{"compound": "ordered RaZr₀.₂₅Ti₀.₇₅O₃", "space_group": "I4mm, No. 107", "method": "hybrid DFT (HSE06)", "volume of the unit cell (40 atoms) [Å³]": 559.6}
{"compound": "CdNb2O6", "space_group": "C2/m", "method": "DFT (PBEsol)", "volume of the unit cell [Å³]": 238.1, "number of atoms in the cell": 18, "volume per atom [Å³]": 13.23}
{"compound": "Hg2 Se1 Te1", "space_group": "R3m, No. 160", "method": "WC", "volume of the unit cell (hexagonal axes) [Å³]": 385.1, "number of formula units Z": 3}
{"compound": "Cs1 Ga7", "space_group": "R3̄m, No. 166", "method": "DFT-LDA", "volume of the unit cell (hexagonal axes) [Å³]": 1053, "number of atoms in the cell": 48}
{"compound": "Mg3 O1 Si1", "space_group": "Imma, No. 74", "method": "vdW-DF2", "volume of the unit cell [Å³]": 310.1, "number of atoms in the cell": 20}
{"compound": "K14 Ni8 O32 Sn9", "space_group": "P1, No. 1", "method": "r2SCAN+U", "volume of the unit cell [Å³]": 851.1, "number of atoms in the cell": 63}
{"compound": "Al1 Mn2 Si2", "space_group": "P3̄m1, No. 164", "method": "MACE-MPA-0 (machine-learned potential)", "remark": "not the ground state", "volume of the unit cell [Å³]": 68.27, "number of atoms in the cell": 5}
{"compound": "spinel Y₂MgTe₄", "method": "r2SCAN+rVV10", "volume of the unit cell (56 atoms) [Å³]": 1949}
{"compound": "ordered Hf₀.₅Ti₀.₅NbC₂", "space_group": "C2/m, No. 12", "method": "SevenNet-l3i5 (machine-learned potential)", "volume of the unit cell (16 atoms) [Å³]": 182.8}
{"compound": "Ag2Au5Zn3", "space_group": "C2/c", "method": "DFT (r2SCAN)", "volume of the unit cell [Å³]": 665.6, "number of formula units Z": 4}
{"compound": "EuBaHfTiO6", "space_group": "F-43m", "method": "CHGNet 0.3.0+D3(BJ) (machine-learned potential)", "volume of the unit cell [Å³]": 531.9, "number of formula units Z": 4, "volume per atom [Å³]": 13.30}
{"compound": "Ag3 Ir1 Sc4", "space_group": "P4/mmm, No. 123", "method": "DFT (r2SCAN)", "volume of the unit cell [Å³]": 152.4, "number of formula units Z": 1}
{"compound": "Co5 Ti1", "space_group": "R32, No. 155", "method": "PET-OMat-S (machine-learned potential)", "volume of the unit cell (hexagonal axes, 18 atoms) [Å³]": 205.0}
{"compound": "Cd1 S3 Se3 Sn3 Zn2", "space_group": "P31m, No. 157", "method": "DFT (PBEsol)", "volume of the unit cell [Å³]": 335.8, "number of formula units Z": 1, "volume per atom [Å³]": 27.98}
{"compound": "rock-salt MgSe", "space_group": "Fm3̄m, No. 225", "method": "DFT-LDA", "volume of the unit cell [Å³]": 156.8, "number of formula units Z": 4}
{"compound": "Si", "space_group": "P43212", "method": "DFT-LDA", "volume of the unit cell (12 atoms) [Å³]": 212.0}